amorphous Hf–Al–O–N (26.4 at.% Hf, 14.2 at.% Al, 29.7 at.% O and 29.7 at.% N) | r2SCAN+rVV10 (remark: a learned potential made the glass) | vibrational entropy (300 K) 2.20 k_B per atom | zero point energy E_ZP 75.3 meV per atom
amorphous Ca70Zr30 | r²SCAN (remark: a learned potential made the glass; the alloy has partly unmixed) | vibrational entropy (300 K) 5.09 k_B per atom | zero point energy E_ZP 21.8 meV per atom
amorphous GeTeSe (atomic ratio Ge:Te:Se = 8:32:60) | r2SCAN+rVV10 (remark: a learned potential made the glass) | vibrational entropy (300 K) 5.52 k_B per atom | zero point energy E_ZP 22.3 meV per atom
amorphous Pb–O–Bi–Al–Si (18.3 at.% Pb, 57.5 at.% O, 12.2 at.% Bi, 6.1 at.% Al and 5.9 at.% Si) | r2SCAN+rVV10 (remark: a learned potential made the glass) | vibrational entropy (300 K) 3.26 k_B per atom | zero point energy E_ZP 60.7 meV per atom
amorphous GePTeSe (atomic ratio Ge:P:Te:Se = 15:10:35:40) | r2SCAN+rVV10 (remark: a learned potential made the glass) | vibrational entropy (300 K) 5.20 k_B per atom | zero point energy E_ZP 26.0 meV per atom
amorphous Zn–Al–Ga–Mg–O (23.1 at.% Zn, 15.8 at.% Al, 3.2 at.% Ga, 3.2 at.% Mg and 54.8 at.% O) | r2SCAN+rVV10 (remark: a learned potential made the glass) | vibrational entropy (300 K) 2.30 k_B per atom | zero point energy E_ZP 72.7 meV per atom
amorphous B57Si43 at 2.421 g/cm³ | r2SCAN+rVV10 (remark: a learned potential made the glass) | vibrational entropy (300 K) 1.60 k_B per atom | zero point energy E_ZP 90.2 meV per atom
amorphous Ge24Te44Se32 | r2SCAN+rVV10 (remark: a learned potential made the glass) | vibrational entropy (300 K) 5.39 k_B per atom | zero point energy E_ZP 23.3 meV per atom
amorphous Ga–Ge–O (28.6 at.% Ga, 9.5 at.% Ge and 61.9 at.% O) | r2SCAN+rVV10 (remark: a learned potential made the glass) | vibrational entropy (300 K) 2.26 k_B per atom | zero point energy E_ZP 73.7 meV per atom
amorphous Zn–Ga–O (27.3 at.% Zn, 18.2 at.% Ga and 54.5 at.% O) | r2SCAN+rVV10 (remark: a learned potential made the glass) | vibrational entropy (300 K) 2.63 k_B per atom | zero point energy E_ZP 63.5 meV per atom
amorphous Hf–Al–Zr–O–N (25.5 at.% Hf, 7.5 at.% Al, 4.5 at.% Zr, 45 at.% O and 17.5 at.% N) | r2SCAN+rVV10 (remark: a learned potential made the glass) | vibrational entropy (300 K) 2.30 k_B per atom | zero point energy E_ZP 71.9 meV per atom
amorphous NiWSi (atomic ratio Ni:W:Si = 68:5:27) | r²SCAN (remark: a learned potential made the glass; some cells are partly ordered) | vibrational entropy (300 K) 3.36 k_B per atom | zero point energy E_ZP 41.5 meV per atom
amorphous Ge24Sb13Te63 | r2SCAN+rVV10 (remark: a learned potential made the glass) | vibrational entropy (300 K) 5.82 k_B per atom | zero point energy E_ZP 18.8 meV per atom
amorphous Fe65Zr20Co9Si6 | r²SCAN (remark: a learned potential made the glass) | vibrational entropy (300 K) 3.73 k_B per atom | zero point energy E_ZP 34.9 meV per atom
amorphous In–Sn–Ga–O (22.4 at.% In, 13.1 at.% Sn, 1.9 at.% Ga and 62.6 at.% O) | r2SCAN+rVV10 (remark: a learned potential made the glass) | vibrational entropy (300 K) 2.57 k_B per atom | zero point energy E_ZP 63.8 meV per atom
amorphous Sn–Si–Mg–O (23.1 at.% Sn, 7 at.% Si, 4.9 at.% Mg and 65 at.% O) | r2SCAN+rVV10 (remark: a learned potential made the glass) | vibrational entropy (300 K) 2.18 k_B per atom | zero point energy E_ZP 76.6 meV per atom
amorphous Si–P–Mg–O (23.8 at.% Si, 5.4 at.% P, 4.8 at.% Mg and 66 at.% O) | r2SCAN+rVV10 (remark: a learned potential made the glass) | vibrational entropy (300 K) 1.74 k_B per atom | zero point energy E_ZP 102 meV per atom
amorphous Ta–W–O (23.5 at.% Ta, 4.5 at.% W and 72.1 at.% O) | r2SCAN+rVV10 (remark: a learned potential made the glass) | vibrational entropy (300 K) 2.50 k_B per atom | zero point energy E_ZP 72.0 meV per atom
amorphous Nb–La–Si–O (22.4 at.% Nb, 6.1 at.% La, 2.1 at.% Si and 69.4 at.% O) | r2SCAN+rVV10 (remark: a learned potential made the glass) | vibrational entropy (300 K) 2.43 k_B per atom | zero point energy E_ZP 71.0 meV per atom
amorphous WTi (atomic ratio W:Ti = 78:22) | r²SCAN (remark: a learned potential made the glass; some cells are partly ordered) | vibrational entropy (300 K) 4.32 k_B per atom | zero point energy E_ZP 28.7 meV per atom
amorphous GeTeS (atomic ratio Ge:Te:S = 33:49:18) | r2SCAN+rVV10 (remark: a learned potential made the glass) | vibrational entropy (300 K) 5.11 k_B per atom | zero point energy E_ZP 26.1 meV per atom
amorphous C93H7 at 2.408 g/cm³ | r2SCAN+rVV10 (remark: a learned potential made the glass) | vibrational entropy (300 K) 0.611 k_B per atom | zero point energy E_ZP 176 meV per atom
amorphous SiCN:H (13 at.% Si, 63 at.% C, 6 at.% N and 18 at.% H, density 2.643 g/cm³) | r2SCAN+rVV10 (remark: a learned potential made the glass; the glass is under strong stress) | vibrational entropy (300 K) 0.732 k_B per atom | zero point energy E_ZP 177 meV per atom
amorphous Hf–Zr–Y–Si–O (18.3 at.% Hf, 9.2 at.% Zr, 3.4 at.% Y, 3.1 at.% Si and 66.1 at.% O) | r2SCAN+rVV10 (remark: a learned potential made the glass) | vibrational entropy (300 K) 2.35 k_B per atom | zero point energy E_ZP 70.4 meV per atom